Sc6Bi2Sb3Te (C2/m) was studied in r2SCAN+rVV10, where its ħω_p equals 3.07 eV, its rms Fermi velocity ⟨v_F²⟩^(1/2) equals 6.12 ×10⁵ m/s, its product of electrical resistivity ρ and carrier mean free path λ equals 32.5 ×10⁻¹⁶ Ω m², its lowest free-carrier plasma energy equals 2.95 eV, its largest principal value of ω<sub>p</sub> equals 3.16 eV and its ρ<sub>0λ</sub> along the best axis equals 30.5 ×10⁻¹⁶ Ω m².
Within r2SCAN, orthorhombic Al4 Mg1 Zn1 (Pmmm) is found to have a ħω_p of 9.69 eV, an rms Fermi velocity ⟨v_F²⟩^(1/2) of 12.8 ×10⁵ m/s, a product of electrical resistivity ρ and carrier mean free path λ of 7.04 ×10⁻¹⁶ Ω m², a lowest free-carrier plasma energy of 8.96 eV, a largest principal value of ω<sub>p</sub> of 10.27 eV and a ρ<sub>0λ</sub> along the best axis of 6.39 ×10⁻¹⁶ Ω m².
rhombohedral Al6 Au12 Mn1 (R-3) was studied in r2SCAN, where its ħω_p equals 4.87 eV, its rms Fermi velocity ⟨v_F²⟩^(1/2) equals 7.16 ×10⁵ m/s, its product of electrical resistivity ρ and carrier mean free path λ equals 15.9 ×10⁻¹⁶ Ω m², its lowest free-carrier plasma energy equals 4.33 eV, its largest principal value of ω<sub>p</sub> equals 5.80 eV and its ρ<sub>0λ</sub> along the best axis equals 11.5 ×10⁻¹⁶ Ω m².
monoclinic Au8 Ca3 Sn3 (C2/m) was studied in r2SCAN, where its ħω_p equals 4.13 eV, its rms Fermi velocity ⟨v_F²⟩^(1/2) equals 6.05 ×10⁵ m/s, its product of electrical resistivity ρ and carrier mean free path λ equals 18.7 ×10⁻¹⁶ Ω m², its lowest free-carrier plasma energy equals 3.37 eV, its largest principal value of ω<sub>p</sub> equals 4.84 eV and its ρ<sub>0λ</sub> along the best axis equals 14.0 ×10⁻¹⁶ Ω m².